- Ti₁₀GaSb₆ [P-31m]: r2SCAN meta-GGA average QTAIM charge of Ti 1.08 e, average QTAIM charge of Ga -1.27 e, average QTAIM charge of Sb -1.58 e
- Y₂Pt₄GaGe₃ [P-4m2]: r2SCAN meta-GGA D(E_F) with spin-orbit interaction 0.48 per eV per atom
- KAuC [Cmcm]: r2SCAN meta-GGA heat of formation -0.21 eV per atom
- ordered In₀.₂₅Al₀.₇₅N [Cm], missing Al atom (VAl), Wyckoff position 2a at (0.75, 0, 0.09), chemical potentials set by the host's decomposition phases: r²SCAN with HSE06 band edges (remark: further charges may be stable) formation energy at the VBM for charge state +3 4.15 eV, formation energy at the VBM for charge state +2 4.55 eV, formation energy at the VBM for charge state 0 5.91 eV, formation energy at the VBM for charge state -1 7.24 eV, formation energy at the VBM for charge state -2 9.05 eV, formation energy at the VBM for charge state -3 11.53 eV
- aluminum selenide [P2₁/c]: r²SCAN+SOC spin-splitting energy ΔE (VB) 0.00 meV, valence-band spin-splitting constant 0.00 eV Å, magnitude of the conduction-band spin splitting 0.00 meV, conduction band spin splitting parameter α_c 0.00 eV Å
- Ag₂TeSe₂S [Cc]: r²SCAN+rVV10 bulk elastic modulus 21 GPa
- MgZrCo₄ [F-43m]: r2SCAN meta-GGA fractional change in magnetic moment per fractional change in volume 1.36, bulk modulus 142 GPa
- Ba4NiRhZn2 [P-6m2]: r²SCAN+rVV10 K/G 3.77, longitudinal speed of sound 2.40 km s⁻¹, speed of sound (transverse waves) 1.06 km s⁻¹, mean acoustic wave velocity 1.20 km s⁻¹, θ_D 108 K, minimum phonon thermal conductivity 0.23 W/(m K)